V4Pd5Cu in P4/m / r2SCAN meta-GGA / net magnetic moment μ: 0.00 μB/atom
anosovite-type N5Ta3, Ni_Ta, site 8f at 0 0.13 0.56 / r2SCAN with HSE06 band edges (remark: further charges may be stable) / number of singly occupied orbitals in the -1 charge state: 0.00 / number of singly occupied orbitals in the -2 charge state: 1 / number of singly occupied orbitals in the -3 charge state: 2
AsO4Sm in I4_1/a, tetragonal, at 600 K / r2SCAN meta-GGA / size of cubic forces relative to harmonic forces in per cent for classical thermal motion: 20 / percentage contribution of four-phonon processes to the scattering of heat-carrying phonons: 6 / percentage contribution of tunneling to thermal conductivity: 8
Sr2CrTaO6 in Fm-3m / r2SCAN+U / avg. Bader charge (Sr): 1.64 e / avg. Bader charge (Cr): 1.91 e / avg. Bader charge (Ta): 2.96 e / avg. Bader charge (O): -1.36 e
amorphous Si79Sc11Ti10 oxide / r2SCAN meta-GGA (remark: a learned potential made the glass) / formation energy: -3.004 eV per atom
AsPRh(0 0 1) surface in P2_1/c, monoclinic, 11.0 Å film / HSEsol / electron work function: 5.06 eV
Zr4RhGa in I422 / HSE06 hybrid DFT / heat of formation: -0.57 eV per atom
Sc-Hf-In compound ScHfIn6 in P4/mmm, tetragonal / r2SCAN meta-GGA / density of electronic states at εF: 0.31 per eV per atom
yttrium osmium bromide (Y4OsBr4) in C2/c, monoclinic, at 600 K / r2SCAN+rVV10 / phonon thermal conductivity in the a direction inside one 100 nm grain: 0.57 W m-1 K-1 / intragranular κ_lat along the b axis (grain size 100 nm): 0.57 W m-1 K-1 / c-axis lattice thermal conductivity of a single 100 nm grain: 1.2 W m-1 K-1
barium nickel antimonide (BaNi4Sb12) in Im-3, cubic / r2SCAN meta-GGA / n(Sb 5p) per atom summed over filled states: 3.4 / occupied Sb 5p band center relative to the Fermi level: -3.56 eV
mercury cadmium zinc sulfide (Hg2CdZnS4) in I-42m, tetragonal, holes / r2SCAN + spin-orbit coupling (remark: The undoped crystal's own electrons and holes change the coefficient by 10 μV/K or more up to 10¹⁸ per cm³ at 900 K, and the second set's often at heavier doping and lower temperature too. Those values hang on the gap, and on giving electrons and holes the same relaxation time. r2SCAN usually makes a gap too narrow. HSE06 gives these bands a gap of 1.38 eV) / absolute Seebeck coefficient S(T = 300 K) at doping level N = 1e+18 cm⁻³: 547 μV/K / absolute Seebeck coefficient S(T = 300 K) at doping level N = 1e+19 cm⁻³: 352 μV/K / absolute Seebeck coefficient S(T = 300 K) at doping level N = 1e+20 cm⁻³: 176 μV/K / absolute Seebeck coefficient S(T = 300 K) at doping level N = 1e+21 cm⁻³: 65 μV/K
C2Nb4SbSn in P-6m2, hexagonal / r2SCAN meta-GGA / colour parameter L*: 77 / CIE a*: 0.00 / b* coordinate in CIELAB colour space: 3 / chroma C*: 4
rubidium lithium selenide (RbLi3Se2) in C2/m, monoclinic / r2SCAN meta-GGA / atomic volume: 23.4 Å3/atom
europium nickel rhenium oxide (Eu4NiRe2O12) in R3m, rhombohedral / r2SCAN+U / heat of formation: -2.51 eV per atom
lanthanum selenide (LaSe2) in Immm, orthorhombic, +2.25% biaxial strain in the (010) plane / r2SCAN+D3(BJ)-ATM / computed minimum direct energy gap: 1.657 eV
rubidium praseodymium erbium telluride (Rb2PrErTe4) in P2/m, monoclinic / r2SCAN+rVV10 / closest Er–Te contact distance: 3.08 Å / closest Pr–Te contact distance: 3.19 Å / closest Rb–Te contact distance: 3.58 Å
Ba-Zn-Al compound Ba2Zn3Al in Cm, monoclinic / r2SCAN meta-GGA / free-carrier plasma frequency: 3.10 eV / root-mean-square Fermi velocity: 3.80 ×10⁵ m/s / interconnect figure of merit ρλ: 22.8 ×10⁻¹⁶ Ω m² / minimum unscreened plasma frequency: 2.38 eV / ωp,max: 3.50 eV / electrical resistivity times electron mean free path (ρ·λ) for transport along the best axis: 19.0 ×10⁻¹⁶ Ω m²
Mn-Fe-Rh compound Mn3FeRh12 in P4/mmm, tetragonal / r2SCAN meta-GGA / n(Mn 3d) per atom summed over filled states: 5.5 / occupied Mn 3d band center relative to the Fermi level: -2.81 eV / n(Fe 3d) per atom summed over filled states: 6.4 / occupied Fe 3d band center relative to the Fermi level: -3.60 eV / n(Rh 4d) per atom summed over filled states: 8.3 / occupied Rh 4d band center relative to the Fermi level: -2.82 eV
AgCuO2 in C2/m, double counting: following, bands: r2scan, kelvin: 600 / r2SCAN+DMFT at 600 K / DMFT magnetic-ion character of the band-edge states (lesser of the two edge values, 0 if there is no gap or a broad band defines it): 0.00 %
As4Ni3PdTiZr2 in Pm, monoclinic / HSE06 + spin-orbit coupling / Seebeck coefficient α (undoped, direction of maximum σ, T = 300 K): 6 μV/K / Seebeck coefficient α (undoped, direction of maximum σ, T = 600 K): 14 μV/K / Seebeck coefficient α (undoped, direction of maximum σ, T = 900 K): 24 μV/K / undoped Seebeck coefficient along the second-best conducting direction at 300 K: -7 μV/K / undoped Seebeck coefficient along the second-best conducting direction at 600 K: -33 μV/K / undoped Seebeck coefficient along the second-best conducting direction at 900 K: -57 μV/K
Zr-Ni-In compound Zr2NiIn5 in P4_2/mnm, tetragonal / r2SCAN meta-GGA / n(In 5p) per atom summed over filled states: 2.1 / occupied In 5p band center relative to the Fermi level: -3.09 eV
cesium palladium fluoride (Cs2PdF4) in P4/mmm, tetragonal / r2SCAN shifted to the HSE06 gap / photon energy hν at the 1 per micron onset of direct absorption: 6.61 eV / computed onset energy in excess of the band gap Eg: 2.53 eV / photon energy hν at the 10 per micron onset of direct absorption: 6.85 eV / direct contribution to the absorption coefficient at 589 nm: 0.00 per μm / limiting efficiency of a 0.5-micrometre-thick solar cell based on the direct absorption spectrum: 0.0 %
Be4SeTe3 in P-4m2, tetragonal / r2SCAN meta-GGA / B0: 63 GPa
Sc-Nb-Ru-In compound Sc5NbRu8In2 in P2/m, monoclinic / r2SCAN meta-GGA / atomic volume: 16.2 Å3/atom
As4SiTe7 in P-3m1, trigonal / r2SCAN+rVV10 / G: 27 GPa / tensile modulus: 65 GPa
rubidium scandium selenide (RbSc5Se8) in C2/m, monoclinic / r2SCAN+rVV10 / closest Sc–Se contact distance: 2.62 Å / closest Rb–Se contact distance: 3.61 Å
Pb5S3Se2 in R-3m, rhombohedral, -4.5% uniaxial strain along [0001], other dimensions held / SevenNet-l3i5 (machine-learned potential) (remark: without LO-TO splitting) / highest-frequency Γ mode without LO–TO splitting: 232 cm⁻¹
La-Pt-Ga compound LaPtGa in P6_3/mmc, hexagonal / r2SCAN meta-GGA / n(Ga 4s) per atom summed over filled states: 1.2 / occupied Ga 4s band center relative to the Fermi level: -6.54 eV / n(Ga 4p) per atom summed over filled states: 2.1 / occupied Ga 4p band center relative to the Fermi level: -2.51 eV
silver gallium telluride (Ag4GaTe5) in I4/m, tetragonal / r2SCAN+rVV10 / σ_abs/V for a small spherical nanoparticle in water at λ = 400–700 nm: 23 μm²/μm³ / σ_abs/V for a small spherical nanoparticle in water at λ = 700–1350 nm: 8.3 μm²/μm³
Lu-Pd-Ga compound Lu4PdGa12 in Im-3m, cubic / r2SCAN meta-GGA / R(450 nm): 65 % / R(550 nm): 61 % / R(633 nm): 63 % / R(650 nm): 64 %
aluminum nitride (AlN) in Fm-3m, cubic, -3% uniaxial strain along [110], other dimensions held / HSE06+BSE / index of refraction at 589 nm (excitons included): 2.339 [expt.: unstrained AlN (P63mc): refractive index = 2.15 (infrared)]
Sn(BF4)2 in C2/m, holes / HSE06 + spin-orbit coupling / absolute Seebeck coefficient S(T = 900 K) at doping level N = 1e+18 cm⁻³: 788 μV/K / absolute Seebeck coefficient S(T = 900 K) at doping level N = 1e+19 cm⁻³: 589 μV/K / absolute Seebeck coefficient S(T = 900 K) at doping level N = 1e+20 cm⁻³: 391 μV/K / absolute Seebeck coefficient S(T = 900 K) at doping level N = 1e+21 cm⁻³: 194 μV/K